First-principles data

compound  symmetry  theory  result
Cr3Si-type Mo3Si  -  r2SCAN  unit cell volume (Z = 2) 116.6 Å³
Mo1 Se4 W1  P-6m2  rVV10  volume of the unit cell 128.0 Å³; number of formula units Z 1
Mn1 Nb1 O8 Sn2  Cmmm  r2SCAN+U  unit cell volume (Z = 2) 278.2 Å³; volume per atom 11.59 Å³
Ba1 Cs3 I5  R-3c  r2SCAN  conventional cell volume (hexagonal axes) 3056 Å³; number of formula units Z 6